Formula  Symmetry  Method  Remark  Result
tetragonal manganese nickel nitride  I4/mcm  DFT-r2SCAN  -  largest atomic moment 3.07 μB; magnetisation 0.00 T; size of the spin polarisation at Fermi level 0.0 %; lead of parallel spins over the best other order -33 meV per magnetic atom
orthorhombic WMn$_2$B$_4$  Immm  DFT-r2SCAN  -  largest atomic moment 2.16 μB; magnetisation 0.82 T; size of the spin polarisation at Fermi level 29 %; lead of parallel spins over the best other order 19 meV per magnetic atom
KBa2MnTe4Br  I4/mcm  DFT-PBE  -  largest atomic moment 3.06 μB; magnetisation 0.00 T; lead of parallel spins over the best other order -26 meV per magnetic atom
orthorhombic K$_2$NiSb$_2$  Cmmm  DFT-r2SCAN  -  largest atomic moment 0.31 μB; magnetisation 0.00 T; size of the spin polarisation at Fermi level 0.0 %; lead of parallel spins over the best other order -10.4 meV per magnetic atom
orthorhombic Mn$_2$Fe$_8$Co$_7$B$_2$  Cmmm  DFT-PBE  -  largest atomic moment 2.82 μB; magnetisation 2.11 T; size of the spin polarisation at Fermi level 37 %; lead of parallel spins over the best other order 60 meV per magnetic atom
rhombohedral Mn$_2$GeRuO$_6$  R3  PBE+U  -  largest atomic moment 4.11 μB; magnetisation 0.83 T; size of the spin polarisation at Fermi level 100 %; lead of parallel spins over the best other order 43 meV per magnetic atom
cubic Gd$_2$NiAu  Fm$\bar{3}$m  DFT-PBE  -  largest atomic moment 7.00 μB; magnetisation 0.00 T; size of the spin polarisation at Fermi level 0.0 %; lead of parallel spins over the best other order -6 meV per magnetic atom
orthorhombic Cu$_3$O$_4$  Cmmm  r2SCAN+rVV10  -  largest atomic moment 0.34 μB; magnetisation 0.14 T; size of the spin polarisation at Fermi level 63 %; lead of parallel spins over the best other order 16 meV per magnetic atom
SrFe2O4  P-31m  DFT-r2SCAN  -  largest atomic moment 3.45 μB; magnetisation 0.00 T; lead of parallel spins over the best other order -469 meV per magnetic atom
monoclinic Ca$_2$MnCrO$_6$  P2$_1$/c  r2SCAN+U  -  largest atomic moment 2.48 μB; magnetisation 0.11 T; lead of parallel spins over the best other order -28.9 meV per magnetic atom
tetragonal Mg$_2$CoPd$_5$B$_2$  P4/mbm  DFT-r2SCAN  -  largest atomic moment 2.06 μB; magnetisation 0.00 T; size of the spin polarisation at Fermi level 0.0 %; lead of parallel spins over the best other order -325.4 meV per magnetic atom
rhombohedral La$_2$Rh$_{17}$  R$\bar{3}$m  DFT-r2SCAN  -  largest atomic moment 0.74 μB; magnetisation 0.17 T; size of the spin polarisation at Fermi level 23 %; lead of parallel spins over the best other order 36 meV per magnetic atom
monoclinic Ni$_2$H$_3$AsO$_6$  Cm  r2SCAN+rVV10  -  largest atomic moment 1.65 μB; magnetisation 0.00 T; lead of parallel spins over the best other order -7 meV per magnetic atom
tetragonal La$_4$Ac$_2$TlIn  P4/mmm  r2SCAN+rVV10  the magnetic order is undecided  largest atomic moment 0.22 μB; magnetisation 0.08 T; size of the spin polarisation at Fermi level 12 %; lead of parallel spins over the best other order 4 meV per magnetic atom
triclinic LiTmCu$_2$O$_4$  P$\bar{1}$  DFT-r2SCAN  4f moments left out  largest atomic moment 0.65 μB; magnetisation 0.00 T; lead of parallel spins over the best other order -7 meV per magnetic atom
orthorhombic GdReO$_4$I$_2$  C222$_1$  DFT-r2SCAN  -  largest atomic moment 6.92 μB; magnetisation 0.00 T; lead of parallel spins over the best other order -1 meV per magnetic atom